DFT results

| compound | symmetry | functional | result |
|---|---|---|---|
| YPd2Al3 | P6/mmm | r2SCAN meta-GGA | elastic stiffness constant C11 205 GPa; elastic stiffness constant C12 70.1 GPa; elastic stiffness constant C13 77.2 GPa; elastic stiffness constant C33 261 GPa; elastic stiffness constant C44 72.6 GPa |
| orthorhombic SnTaV2O8 | Cmmm | r²SCAN+U | elastic stiffness constant C44 125 GPa; elastic stiffness constant C55 108 GPa; elastic stiffness constant C66 52.3 GPa |
| monoclinic Ca3Ga2P4 | C2/c | r2SCAN meta-GGA | elastic stiffness constant C44 30.9 GPa; elastic stiffness constant C55 38.1 GPa; elastic stiffness constant C66 41.1 GPa; elastic stiffness constant C15 -1.5 GPa; elastic stiffness constant C25 -1.6 GPa; elastic stiffness constant C35 -10.7 GPa |
| hexagonal SrTl2 | P63/mmc | r2SCAN meta-GGA | elastic stiffness constant C11 65.5 GPa; elastic stiffness constant C12 35.1 GPa; elastic stiffness constant C13 15.4 GPa; elastic stiffness constant C33 49.5 GPa; elastic stiffness constant C44 27.9 GPa |
| orthorhombic BaPtBi3 | Pmn21 | r²SCAN+rVV10 | elastic stiffness constant C11 86.8 GPa; elastic stiffness constant C12 42.1 GPa; elastic stiffness constant C13 43.8 GPa; elastic stiffness constant C22 71.2 GPa; elastic stiffness constant C23 48.5 GPa; elastic stiffness constant C33 93.2 GPa |
| Nb2FeNiSn2 | I-42d | r2SCAN meta-GGA | elastic stiffness constant C11 302 GPa; elastic stiffness constant C12 94.3 GPa; elastic stiffness constant C13 94.6 GPa; elastic stiffness constant C33 305 GPa; elastic stiffness constant C44 70.7 GPa; elastic stiffness constant C66 67.2 GPa |
| Mg2Pd3Pt | Cmmm | r2SCAN meta-GGA | elastic stiffness constant C11 189 GPa; elastic stiffness constant C12 113 GPa; elastic stiffness constant C13 126 GPa; elastic stiffness constant C22 181 GPa; elastic stiffness constant C23 117 GPa; elastic stiffness constant C33 166 GPa |
| Fe2Ti3Nb(PO4)6 | P1 | r²SCAN+U | elastic stiffness constant C24 -4.9 GPa; elastic stiffness constant C25 -0.5 GPa; elastic stiffness constant C26 -30.0 GPa; elastic stiffness constant C34 -15.3 GPa; elastic stiffness constant C35 -19.3 GPa; elastic stiffness constant C36 -5.8 GPa |
| monoclinic La2CoMnO6 | P21/c | r²SCAN+U | elastic stiffness constant C44 81.8 GPa; elastic stiffness constant C55 83.6 GPa; elastic stiffness constant C66 76.9 GPa; elastic stiffness constant C15 3.8 GPa; elastic stiffness constant C25 -2.6 GPa; elastic stiffness constant C35 2.0 GPa |
| orthorhombic Ca3RhSn | Fmmm | r2SCAN meta-GGA | elastic stiffness constant C44 18.0 GPa; elastic stiffness constant C55 17.6 GPa; elastic stiffness constant C66 9.9 GPa |
| triclinic C18H12CuN6S4 | P-1 | r²SCAN+rVV10 | elastic stiffness constant C11 23.3 GPa; elastic stiffness constant C12 13.5 GPa; elastic stiffness constant C13 12.5 GPa; elastic stiffness constant C22 21.8 GPa; elastic stiffness constant C23 12.5 GPa; elastic stiffness constant C33 19.9 GPa |
| monoclinic GeOSe | P21/c | r²SCAN+rVV10 | elastic stiffness constant C11 20.3 GPa; elastic stiffness constant C12 8.4 GPa; elastic stiffness constant C13 19.8 GPa; elastic stiffness constant C22 42.3 GPa; elastic stiffness constant C23 9.6 GPa; elastic stiffness constant C33 88.2 GPa |
| monoclinic Na3FeO3 | P21/c | r²SCAN+U | elastic stiffness constant C46 -4.5 GPa |
| monoclinic Nb4CS5 | C2/m | r2SCAN meta-GGA | elastic stiffness constant C11 176 GPa; elastic stiffness constant C12 28.1 GPa; elastic stiffness constant C13 26.7 GPa; elastic stiffness constant C22 231 GPa; elastic stiffness constant C23 64.8 GPa; elastic stiffness constant C33 177 GPa |
| tetragonal CuAu4Zn5 | P4/mmm | r2SCAN meta-GGA | elastic stiffness constant C11 139 GPa; elastic stiffness constant C12 133 GPa; elastic stiffness constant C13 131 GPa; elastic stiffness constant C33 153 GPa; elastic stiffness constant C44 57.5 GPa; elastic stiffness constant C66 61.3 GPa |
| monoclinic Sc4Co2Sn5 | P2/m | r2SCAN meta-GGA | elastic stiffness constant C46 1.9 GPa |
| monoclinic Ba3B6O11F2 | P21 | r2SCAN meta-GGA | elastic stiffness constant C46 12.0 GPa |
| cubic NbVMoRu | F-43m | r2SCAN meta-GGA | elastic stiffness constant C11 466 GPa; elastic stiffness constant C12 136 GPa; elastic stiffness constant C44 86.0 GPa |
| C4H10BClN2O | P-1 | r²SCAN+rVV10 | elastic stiffness constant C24 -2.1 GPa; elastic stiffness constant C25 1.8 GPa; elastic stiffness constant C26 -4.6 GPa; elastic stiffness constant C34 -4.3 GPa; elastic stiffness constant C35 -1.4 GPa; elastic stiffness constant C36 -1.1 GPa |
| orthorhombic RhPd2Pt5 | Fmmm | r2SCAN meta-GGA | elastic stiffness constant C11 382 GPa; elastic stiffness constant C12 203 GPa; elastic stiffness constant C13 148 GPa; elastic stiffness constant C22 312 GPa; elastic stiffness constant C23 195 GPa; elastic stiffness constant C33 376 GPa |
| C10H12ClNO2 | P-1 | r²SCAN+rVV10 | elastic stiffness constant C24 -0.2 GPa; elastic stiffness constant C25 0.7 GPa; elastic stiffness constant C26 1.1 GPa; elastic stiffness constant C34 -3.2 GPa; elastic stiffness constant C35 -2.5 GPa; elastic stiffness constant C36 -2.6 GPa |
| monoclinic WNi2Rh6 | C2/m | r2SCAN meta-GGA | elastic stiffness constant C46 2.3 GPa |
| tetragonal TaRu2Rh | P4/mmm | r2SCAN meta-GGA | elastic stiffness constant C11 418 GPa; elastic stiffness constant C12 237 GPa; elastic stiffness constant C13 235 GPa; elastic stiffness constant C33 412 GPa; elastic stiffness constant C44 209 GPa; elastic stiffness constant C66 192 GPa |
| hexagonal Zr2Se | P63/mmc | r2SCAN meta-GGA | elastic stiffness constant C11 154 GPa; elastic stiffness constant C12 79.9 GPa; elastic stiffness constant C13 79.9 GPa; elastic stiffness constant C33 240 GPa; elastic stiffness constant C44 79.5 GPa |